- In4Al4AsP5Sb2 (space group P1): PBEsol longitudinal sound velocity vl (polycrystalline) 5.023 km s⁻¹, S-wave velocity of the polycrystalline material 2.757 km s⁻¹, Debye temperature from elastic wave velocities 313.1 K
- orthorhombic Y₂HfTi₃Ir₄ (space group C222): PBEsol longitudinal sound velocity vl (polycrystalline) 4.320 km s⁻¹, S-wave velocity of the polycrystalline material 1.821 km s⁻¹, Debye temperature from elastic wave velocities 228.2 K
- orthorhombic ZrTi₃Pd₂ (space group Amm2): HSE06 longitudinal sound velocity vl (polycrystalline) 5.467 km s⁻¹, S-wave velocity of the polycrystalline material 2.744 km s⁻¹, Debye temperature from elastic wave velocities 356.8 K
- cubic Ba₂IrNiO₆ (space group Fm3̄m): MACE-MPA-0 (machine-learned potential) longitudinal sound velocity vl (polycrystalline) 5.164 km s⁻¹, S-wave velocity of the polycrystalline material 2.815 km s⁻¹, Debye temperature from elastic wave velocities 391.4 K
- orthorhombic SrMgZn₂Ga (space group Imm2): PBEsol longitudinal sound velocity vl (polycrystalline) 4.037 km s⁻¹, S-wave velocity of the polycrystalline material 2.174 km s⁻¹, Debye temperature from elastic wave velocities 260.6 K
- Ga4SiGeSe2 (space group I-4): PBEsol longitudinal sound velocity vl (polycrystalline) 4.694 km s⁻¹, S-wave velocity of the polycrystalline material 2.616 km s⁻¹, Debye temperature from elastic wave velocities 302.4 K
- cubic ScCoPdIn (space group F4̄3m): HSE06 longitudinal sound velocity vl (polycrystalline) 4.858 km s⁻¹, S-wave velocity of the polycrystalline material 2.680 km s⁻¹, Debye temperature from elastic wave velocities 346.2 K